Calculations on a neutral S vacancy in Mo2SeS3 (space group P-6m2) (site 2g at 0 0 0.31, S-rich) with r2SCAN+rVV10 yield a defect formation energy of 3.24 eV.
With r²SCAN, we obtain for HfNi4Sc (space group F-43m) a plasma frequency of 3.52 eV, a rms Fermi velocity of 3.05 ×10⁵ m/s and a resistivity times mean free path of 13.2 ×10⁻¹⁶ Ω m².
Calculations on BIr (space group P63/mmc) with WC (remark: without LO-TO splitting) yield a top optical phonon of 650 cm⁻¹.
Calculations on Eu2O12W3 (space group C2/c) with r²SCAN yield an electrons per atom (filled shells, O 2p) of 4.8 and a band centre from the valence band top (filled shells, O 2p) of -2.22 eV.
With r2SCAN+U, we obtain for a neutral O-site vacancy (V_{O}) in BaNi2O8P2 (space group R-3) (O-rich chemical potential, lattice site 6c, frac. coords. [0, 0, 0.36]) a change of net moment of 0.0 μB.
With r2SCAN+SOC, we obtain for Pd6VZr (space group P4/mmm) a spin magnetisation of 0.16 T.
Calculations on the CuLaMgP2 (11-20) surface (space group P3m1) (top layer CuLaMgP2, then CuLaMgP2) with r²SCAN yield a tensile surface stress averaged over directions of 0.5 N/m.
Calculations on TaCoIr2 (space group P4/mmm) with r²SCAN yield an absorption of a small sphere in water (400 to 700 nm) of 6.5 μm²/μm³ and an absorption of a small sphere in water (700 to 1350 nm) of 4.1 μm²/μm³.
Calculations on NiPSe4 (space group C2/m) with r2SCAN+rVV10 yield a colour CIELAB (L*) of 69, a colour CIELAB (a*) of 1, a colour CIELAB (b*) of -1 and a colour CIELAB (C*) of 1.
With r²SCAN, we obtain for C4O4Pb (space group I41/amd) a shear modulus of 11.8 GPa, a Young's modulus of 33.2 GPa, a Poisson ratio of 0.40, a density of 3.78 g/cm³, a hydrostatic bulk modulus of 51.3 GPa and a universal anisotropy index of 24.
With HSE06+BSE, we obtain for F6GaLiNa2 (space group Fm-3m) a binding energy of the lowest direct exciton of 2.193 eV, an energy of the lowest bright exciton of 6.814 eV and a refractive index at 589 nm with excitons of 1.454.
With r2SCAN+rVV10, we obtain for a film of orthorhombic Ag3Sn(001) on orthorhombic PbZrO3(011) (remark: this method failed a lab check: work of separation) a work of separation of 0.598 J/m².
Calculations on beta′-NbRu with r²SCAN yield a Curie temperature of 106 K, a mean field temperature of 131 K, a Curie Weiss temperature of 131 K and a magnon bandwidth of 237 meV.
With r²SCAN, we obtain for CuPt5Si (space group P4/mmm) a nearest neighbours (Pt–Si) of 2.44 Å and a nearest neighbours (Pt–Cu) of 2.74 Å.
With r2SCAN+rVV10 shifted to the HSE06 gap, we obtain for CsSbCl6 (space group C2/c) an onset of direct absorption at 1 per μm of 3.58 eV, a calculated onset above band gap of 0.16 eV, an onset of direct absorption at 10 per μm of 3.83 eV, a direct absorption at 589 nm of 0.00 per μm and an efficiency of an ideal solar cell 0.5 μm thick by direct absorption of 1.0 %.
With r²SCAN, we obtain for Ba2BiIn3Pt4 (space group P-4m2) a unscreened plasma energy of free electrons of 3.80 eV, a least unscreened plasma energy over polarisations of 1.97 eV, a lowest plasmon of 10.54 eV, a plasmonic quality −ε1/ε2 at 633 nm of 0.91, a sunlight absorbed by an opaque piece of 37 % and a daylight through a 10 nm film of 39 %.